First-principles data

Compound, Symmetry, System, Functional, Remark, Result
orthorhombic ordered Mg₀.₇₅Hg₀.₂₅O, "Cmmm, #65", H interstitial defect, HSE06 hybrid DFT, further charges may be stable, transition level above valence band (+1/0) 2.15 eV; transition level below conduction band (+1/0) 0.00 eV
orthorhombic SrMgGe, "Pnma, #62", Gd-on-Sr substitution, HSE06 hybrid DFT, further charges may be stable; 4f levels left out, transition level above valence band (+1/0) 0.39 eV; transition level below conduction band (+1/0) 0.00 eV
orthorhombic RuAl₂, "Fddd, #70", Al-site vacancy, HSE06 hybrid DFT, -, transition level above valence band (0/-1) 0.00 eV; transition level below conduction band (0/-1) 0.59 eV; transition level above valence band (-1/-2) 0.00 eV; transition level below conduction band (-1/-2) 0.59 eV; transition level above valence band (-2/-3) 0.02 eV; transition level below conduction band (-2/-3) 0.57 eV
orthorhombic Sc₂SeS₂, "Immm, #71", N-on-Se substitution, r2SCAN with HSE06 band edges, further charges may be stable, transition level above valence band (0/-1) 0.14 eV; transition level below conduction band (0/-1) 1.99 eV